When PtCu₅Zn₆ [#71] is calculated with DFT (r2SCAN), the conventional cell volume is 307.2 Å³ and the number of atoms in the cell is 24.
When SrRuGa [#129] is calculated with DFT (r2SCAN), the conventional cell volume is 142.6 Å³, the number of formula units Z is 2 and the volume per atom is 23.77 Å³.
When ScTe₅ [#63] is calculated with rev-vdW-DF2, the conventional cell volume (Z = 4) is 793.7 Å³.
We ran DFT (PBEsol) on Hg₃Zn₂S₂Te₃ [#44] and found that its conventional cell volume is 557.5 Å³ and its number of formula units Z is 2.
We ran HSE06+D3 on RhVS₄ [#62] and found that its conventional cell volume (24 atoms) is 381.8 Å³.
We ran DFT (r2SCAN) on Bi₄Ta₆Nb₁₂O₁₃ [#123] and found that its conventional cell volume is 551.9 Å³ and its number of formula units Z is 1.
When LaYS3 [Cmcm] is calculated with MACE-MPA-0 (machine-learned potential), the conventional cell volume (20 atoms) is 491.7 Å³.
We ran DFT-LDA on GeBi₂SeTe₃ [#160] and found that its conventional cell volume (hexagonal axes, Z = 3) is 616.5 Å³.